First-principles data

1. a-Ge27Se44.5Te28.5: a learned potential ρ_mass 4.492 g cm⁻³, atomic number density 29.692 atoms/nm³, mean coordination number (MCN) 2.576
2. Ti3Ni2Si3 in Cmcm: DFT-r2SCAN bulk modulus 176 GPa
3. β-Si3N4 in P63/m, missing N atom complexed with an interstitial H atom: DFT-HSE06 (remark: shallow levels aren't counted) highest charge state in which the defect is stable 2 e, lowest charge at which the defect is stable -3 e
4. BaLaGa4 in P6/mmm: DFT-PBEsol in-plane ρλ product 21.26 10⁻¹⁶ Ω m², ρ_0λ along c 325.2 10⁻¹⁶ Ω m², Poisson's ratio (Voigt–Reuss–Hill average) 0.206, longitudinal wave speed c_L in a polycrystal 4.223 km/s, aggregate shear-wave velocity V_S 2.570 km/s, elastic Debye temperature θ_D 287.8 K
5. Ba3MnThS6 in R-3c: r²SCAN+rVV10 EFG tensor eigenvalue V_zz for Ba 5.35 ×10²¹ V/m², EFG asymmetry (Ba) 0.08, absolute value of eQV_zz/h at the barium nucleus 30.5 MHz, highest pure quadrupole resonance frequency of barium 15.3 MHz, EFG tensor eigenvalue V_zz for Mn -0.61 ×10²¹ V/m², EFG asymmetry (Mn) 0.01
6. Ba6IrPtAu2 in R3: DFT-r2SCAN Au 5d PDOS per atom integrated over occupied states 9.9, occupied Au 5d band center relative to the Fermi level -4.63 eV
7. K5SnAs3 in P21/c: r²SCAN+rVV10 K 3p PDOS per atom integrated over occupied states 6.0, potassium 3p band centre (filled states only, valence band top at zero) -14.48 eV, Sn 5s PDOS per atom integrated over occupied states 1.3, tin 5s band centre (filled states only, valence band top at zero) -7.29 eV, Sn 5p PDOS per atom integrated over occupied states 2.4, As 4s PDOS per atom integrated over occupied states 1.7
8. K7BaLu2B15O30 in R32: DFT-r2SCAN average electron effective mass 0.64 m₀
9. CrGeS3 in P21/m, at 600 K: r²SCAN+rVV10 intragranular κ_lat along the a axis (grain size 100 nm) 3.2 W/m·K, lattice thermal conductivity κ_L of an individual 100 nm crystallite along the b axis 5.2 W/m·K, intragrain lattice thermal conductivity along c for a grain size of 100 nm 0.41 W/m·K
10. SrIn2SnO6 in R-3: DFT-r2SCAN ab-plane effective electron mass 0.32 m₀, electron effective mass along c 0.45 m₀
11. ZrOSCl6 in P21/c: r²SCAN+rVV10 and r²SCAN conduction-band Fröhlich electron–phonon coupling constant 6.26, mean longitudinal optical phonon energy 35 meV
12. InAlSb2 in R3m: r²SCAN+rVV10 and r²SCAN wavenumber of the most intense infrared band 295 cm⁻¹, I_IR of the strongest band 333 km/mol, total IR intensity 708 km/mol, frequency of the highest polar LO mode 323 cm⁻¹